DFT results

When Au8InSi2 (space group C2/m) is calculated with DFT-r2SCAN, the real part of the dielectric function at 633 nm is -13 and the imaginary permittivity ε″ at 633 nm is 22. When Ga7PdY2 (space group #99) is calculated with DFT-r2SCAN, the real part of the dielectric function at 633 nm is -5.6 and the imaginary permittivity ε″ at 633 nm is 34. We ran DFT-r2SCAN on BIr2Mg2 (space group #71) and found that its real part of the dielectric function at 633 nm is 0.64 and its imaginary permittivity ε″ at 633 nm is 8.4. When TiRhPtIn (space group I-4m2) is calculated with DFT-r2SCAN, the real part of the dielectric function at 633 nm is 14 and the imaginary permittivity ε″ at 633 nm is 30.